Simulation summary

With HSE, we obtain for Al$_{9}$CuMo$_{2}$ [P312] a volume of the conventional unit cell of 179.4 Å³, a number of formula units Z of 1 and a volume per atom of 14.95 Å³.
With r2SCAN+rVV10, we obtain for NaYBe4N4 [I4/mcm] a volume of the conventional unit cell of 419.6 Å³ and a number of atoms in the cell of 40.
With r²SCAN, we obtain for Ni$_{3}$Mo$_{6}$GeN$_{2}$ [C2] a volume of the conventional unit cell of 1780 Å³, a number of formula units Z of 12 and a volume per atom of 12.36 Å³.
Calculations on GaIr$_{3}$V$_{2}$ [P4/mmm] with r²SCAN yield a volume of the conventional unit cell of 82.74 Å³ and a number of atoms in the cell of 6.
Calculations on Nb$_{2}$ZrN$_{3}$ [P$\bar{6}$m2] with HSE yield a volume of the conventional unit cell (Z = 2) of 130.3 Å³.
With BEEF-vdW, we obtain for HgMgS$_{2}$ [I4$_{1}$/amd] a volume of the conventional unit cell (16 atoms) of 329.3 Å³.
Calculations on Tl$_{15}$Na$_{4}$Te$_{20}$ [C2] with r2SCAN+rVV10 yield a volume of the conventional unit cell of 2546 Å³ and a number of formula units Z of 2.
With GGA-PBE, we obtain for ErLa2Mn6Si6 [I4/mmm] a volume of the conventional unit cell of 497.4 Å³ and a number of atoms in the cell of 30.